First-principles data

MACE-MPA-0 (machine-learned potential) predicts that Ta2TiNb3Pt2 (C2, monoclinic) has a cell volume V (16 atoms) of 274.0 Å³.
DFT-HSE06 predicts that Mg2SnGeN4 (Pc, monoclinic) has a cell volume V of 203.8 Å³ and a number of formula units Z of 2.
DFT-r2SCAN gives SrBe13 (Fm-3c, cubic) a cell volume V (Z = 8) of 1131 Å³.
SCAN gives hcp Al (P63/mmc, hexagonal) a cell volume V of 32.67 Å³ and a number of atoms in the cell of 2.
optB86b-vdW gives InSBr (R3m, rhombohedral) a cell volume V (hexagonal axes, Z = 3) of 238.2 Å³.
DFT-r2SCAN gives Mo4MnPtNi2 (P4/mmm, tetragonal) a cell volume V of 108.0 Å³ and a number of formula units Z of 1.
PET-OMAD-S (machine-learned potential) predicts that TaNbPd4 (Pmmm, orthorhombic) has a cell volume V of 91.65 Å³, a number of formula units Z of 1 and a volume per atom of 15.27 Å³.
r2SCAN+U gives CuO (Pm-3m, cubic) a cell volume V (6 atoms) of 59.52 Å³ and a volume per atom of 9.920 Å³.